Calculated properties

At the Stillinger-Weber (force field) level, CdZn5S5Se in P3m1 shows a volume of the conventional unit cell of 253.4 Å³ and a number of formula units Z of 1.

According to vdW-DF2, RbCsNa2SeS in Imm2, no. 44 has a volume of the conventional unit cell of 775.9 Å³, a number of atoms in the cell of 24 and a volume per atom of 32.33 Å³.

At the r2SCAN+rVV10 level, CsNbTe2 in P63/mmc, no. 194 shows a volume of the conventional unit cell (Z = 2) of 244.0 Å³.

According to r2SCAN meta-GGA, Ba3Zn3Bi4 in C2/c, no. 15 has a volume of the conventional unit cell of 1364 Å³ and a number of atoms in the cell of 40.

At the DFT-LDA level, TiAs in Fm-3m shows a volume of the conventional unit cell (Z = 4) of 131.0 Å³ and a volume per atom of 16.38 Å³.

According to MACE-MPA-0+D3(BJ) (machine-learned potential), InS in P63/mmc, no. 194 has a volume of the conventional unit cell (Z = 4) of 217.0 Å³ and a volume per atom of 27.12 Å³.

According to r2SCAN meta-GGA, Ag2AuTlTiS4 in P-42m has a volume of the conventional unit cell (Z = 1) of 230.4 Å³ and a volume per atom of 25.60 Å³.

At the BEEF-vdW level, gurimite (Ba3V2O8) shows a volume of the conventional unit cell (hexagonal axes, Z = 3) of 647.0 Å³.

According to rVV10, CoO2 in R-3m has a volume of the conventional unit cell (hexagonal axes, 9 atoms) of 90.75 Å³ and a volume per atom of 10.08 Å³.

At the r2SCAN+rVV10 level, Sc4SiSe3 in I4/mmm, no. 139 shows a volume of the conventional unit cell of 323.5 Å³ and a number of atoms in the cell of 16.

At the r2SCANh level, Rb4LaBi(IO3)10 in C2, no. 5 shows a volume of the conventional unit cell (Z = 2) of 1611 Å³ and a volume per atom of 17.51 Å³.

According to r2SCAN meta-GGA, Y3Ni6Ga2 in Im-3m, no. 229 has a volume of the conventional unit cell of 693.4 Å³ and a number of atoms in the cell of 44.

According to r2SCAN meta-GGA, TaV2C in Cm, no. 8 has a volume of the conventional unit cell of 102.8 Å³, a number of formula units Z of 2 and a volume per atom of 12.85 Å³.

According to r2SCAN+rVV10, Tl2SrSe2 in R-3m has a volume of the conventional unit cell (hexagonal axes, 15 atoms) of 470.2 Å³.

At the r2SCAN meta-GGA level, Na2HfO3 in C2/m shows a volume of the conventional unit cell (24 atoms) of 293.5 Å³.

At the GGA-PBEsol level, W2Ti3Hf2N7 in R3m shows a volume of the conventional unit cell (hexagonal axes, 42 atoms) of 423.1 Å³ and a volume per atom of 10.07 Å³.

At the r2SCAN meta-GGA level, Co9B2CSn3 in P-3m1, no. 164 shows a volume of the conventional unit cell of 167.5 Å³ and a number of formula units Z of 1.

At the r2SCAN meta-GGA level, Ag2MgSnSTe3 in Cc, no. 9 shows a volume of the conventional unit cell of 988.3 Å³ and a number of atoms in the cell of 32.

At the r2SCAN meta-GGA level, BaLaFe8 in P4/mmm, no. 123 shows a volume of the conventional unit cell of 177.7 Å³, a number of formula units Z of 1 and a volume per atom of 17.77 Å³.

According to GGA-PBE, Th3Pa in Pm-3m, no. 221 has a volume of the conventional unit cell of 120.3 Å³ and a number of atoms in the cell of 4.

According to PET-OMAD-S (machine-learned potential), MgAs2 in I4122, no. 98 has a volume of the conventional unit cell of 283.8 Å³ and a number of atoms in the cell of 12.

At the PET-OMat-S (machine-learned potential) level, NaMoIn2F6 in P4/mmm, no. 123 shows a volume of the conventional unit cell of 170.5 Å³ and a number of formula units Z of 1.

According to r2SCAN meta-GGA, Mg4NiIrIn2 in P-6m2, no. 187 has a volume of the conventional unit cell of 151.1 Å³ and a number of formula units Z of 1.

At the optB86b-vdW level, TiAg2 in P6/mmm shows a volume of the conventional unit cell (Z = 1) of 50.49 Å³.